DFT results

We ran r²SCAN+rVV10 on KEuAg2Te4 [P4mm] and found that its magnitude of ms(Eu) with SOC is 6.76 μ_B and its net spin moment with SOC is 6.69 μB per formula unit.

When Hf2Co2Pd [P4/mbm] is calculated with DFT-r2SCAN, the magnitude of ms(Co) with SOC is 1.09 μ_B.

We ran r²SCAN+U+rVV10 on CoSb2F12 [P-1] and found that its magnitude of ms(Co) with SOC is 2.66 μ_B.

We ran r²SCAN+U on CoTaWO6 [P42nm] and found that its magnitude of ms(Co) with SOC is 2.59 μ_B and its magnitude of ms(W) with SOC is 0.43 μ_B.

When K4Ac3PuO8 [R-3m] is calculated with r²SCAN+U, the magnitude of ms(Pu) with SOC is 4.31 μ_B and the net spin moment with SOC is 4.86 μB per formula unit.

When Ba3TiBi3 [Cmce] is calculated with r²SCAN+rVV10, the magnitude of ms(Ti) with SOC is 1.01 μ_B and the net spin moment with SOC is 1.06 μB per formula unit.

We ran r²SCAN+rVV10 on SrMnSb2 [P4/nmm] and found that its magnitude of ms(Mn) with SOC is 4.13 μ_B.

When Pu2ICl3 [C2/m] is calculated with r²SCAN+U, the magnitude of ms(Pu) with SOC is 5.30 μ_B and the net spin moment with SOC is 11.73 μB per formula unit.

We ran DFT-r2SCAN on Zr5CoBi3 [P63/mcm] and found that its magnitude of ms(Co) with SOC is 1.16 μ_B.

We ran r²SCAN+rVV10 on K2USe3 [C2/m] and found that its magnitude of ms(U) with SOC is 1.91 μ_B and its net spin moment with SOC is 1.89 μB per formula unit.

We ran DFT-r2SCAN on Ba2SrReO6 [R-3] and found that its magnitude of ms(Re) with SOC is 0.40 μ_B and its net spin moment with SOC is 0.92 μB per formula unit.

We ran r²SCAN+rVV10 on Tl3U2TiSe6 [C2/m] and found that its magnitude of ms(U) with SOC is 2.30 μ_B, its magnitude of ms(Ti) with SOC is 1.25 μ_B and its net spin moment with SOC is 6.76 μB per formula unit.

When TlCoMnS3 [P21/m] is calculated with DFT-r2SCAN, the magnitude of ms(Co) with SOC is 2.08 μ_B and the magnitude of ms(Mn) with SOC is 3.62 μ_B.

We ran DFT-r2SCAN on NiRh4Zn2Sn [P4/mmm] and found that its magnitude of ms(Ni) with SOC is 1.20 μ_B, its magnitude of ms(Rh) with SOC is 0.34 μ_B and its net spin moment with SOC is 2.37 μB per formula unit.

When FeCo2Ir9 [P4/mmm] is calculated with DFT-r2SCAN, the magnitude of ms(Fe) with SOC is 3.21 μ_B and the magnitude of ms(Co) with SOC is 2.07 μ_B.

We ran r²SCAN+U on CsPuHBr6 [P1] and found that its magnitude of ms(Pu) with SOC is 3.80 μ_B.